DFT results

| crystal | space group | theory | result |
|---|---|---|---|
| Cu<sub>2</sub>In<sub>2</sub>SSe<sub>3</sub> | C2 | LDA | volume of the unit cell (16 atoms) 361.1 Å³; volume per atom 22.57 Å³ |
| Li2TlFeO4 | I-42m, #121 | r2SCAN | unit-cell volume 192.8 Å³; number of atoms in the cell 16; volume per atom 12.05 Å³ |
| La<sub>3</sub>Zn<sub>3</sub>SiGe<sub>2</sub> | R32 | PBEsol | volume of the conventional unit cell (hexagonal axes) 599.2 Å³; number of formula units Z 3; volume per atom 22.19 Å³ |
| SrTiPt2 | Cmmm | PBEsol | unit-cell volume 153.7 Å³; number of atoms in the cell 8; volume per atom 19.22 Å³ |
| SbOF | P2<sub>1</sub>3 | PBE | unit cell volume 215.8 Å³; number of atoms in the cell 12; volume per atom 17.98 Å³ |
| C4H10Te | P1 | r2SCAN+D3(BJ) | unit cell volume (Z = 2) 289.1 Å³; volume per atom 9.638 Å³ |
| ErHfN<sub>2</sub> | I4<sub>1</sub>/amd | r2SCAN | unit-cell volume 201.4 Å³; number of atoms in the cell 16; volume per atom 12.59 Å³ |
| Pu<sub>2</sub>Al<sub>3</sub>Ge | R-3m | r2SCAN | volume of the conventional unit cell (hexagonal axes, Z = 3) 355.7 Å³ |
| ZrHfNbN<sub>3</sub> | P3m1 | PET-OMat-S (machine-learned potential) | unit cell volume 69.67 Å³; number of formula units Z 1 |
| Cu4SiAs2P6 | P-1 | HSE06 | volume of the unit cell 448.2 Å³; number of atoms in the cell 26; volume per atom 17.24 Å³ |
| L21 TiCo<sub>2</sub>Al | - | PBEsol | cell volume V (Z = 4) 191.3 Å³ |
| rock salt CaSe | - | PBE | volume of the conventional unit cell 211.5 Å³; number of atoms in the cell 8 |